First-principles data

Hf4W2C3P3 (space group C2/c) by r2SCAN -> computed band gap with spin-orbit coupling 0.00 eV
AlAs, As-vacancy-assisted migration of As-site S, +2 charge state by RPA+ on r2SCAN's orbitals (remark: The guest and the vacancy have formal charges of one sign, so they may repel, and be kept together only by the definition; this method missed its lab check) -> migration barrier (in all three dimensions) 2.43 eV
Zr3MnN (space group Cmcm) by r2SCAN -> magnetic moment 0.0 μB per atom
Ni5VO4(BO3)2 (space group Pmc21) by r2SCAN+U (remark: the magnetic order is undecided) -> magnetic moment 0.0 μB per atom